Simulation summary

According to r2SCAN, B6 Br1 Cs3 H12 Se4 in P6$_3$mc (remark: signs depend on the cell's orientation) has an optical-phonon contribution to the Pockels tensor element r$_{33}$ of 1.29 pm/V, an optical-phonon contribution to the Pockels tensor element r$_{13}$ of -0.55 pm/V and an optical-phonon contribution to the Pockels tensor element r$_{51}$ of -0.43 pm/V.

At the r2SCAN level, Ge4 Pt3 V1 Y2 in P$\bar{4}$m2 shows a d ln M/d ln V of 1.02 and a K of 136 GPa.

According to r2SCAN, Al3 Cu1 Hf2 in R$\bar{3}$m (remark: metallic, and in good metals electrons carry most of the heat) has a Pugh's ratio B/G of 1.39, a longitudinal wave speed c$_L$ of 5.58 km s⁻¹, a sound velocity v$_T$ (shear mode) of 3.39 km s⁻¹, a v$_m$ of 3.74 km s⁻¹, a θ$_{Debye}$ of 438 K and an amorphous limit of the lattice thermal conductivity of 1.1 W m⁻¹ K⁻¹.

At the PBEsol level, In2 La1 N4 Sc1 in C2/m shows a formation energy of -0.73 eV/atom.

At the a fit to the RPA's screening (on r²SCAN's bands) level, F1 O2 V1 in P6$_3$/m shows a screening parameter μ of 1.29 Å⁻¹.

According to Boltzmann transport with scattering in proportion to the density of states (r²SCAN's bands fitted to HSE06's, with spin-orbit coupling), BiCuTeSe in R3m (temperature: 300, bands: hse06) has a Seebeck coefficient S at room temperature and zero doping for a scattering rate proportional to the density of states of -152 uV/K.

At the r2SCAN level, Cr3 Mn1 Ni12 in P4/mmm shows a cell volume per atom of 11.0 A^3/atom.

At the r2SCAN level, Mg2 Rh3 Zn1(001) in Cmmm (Mg$_2$Zn termination above 3 Rh) shows a vacuum work function of 3.11 eV.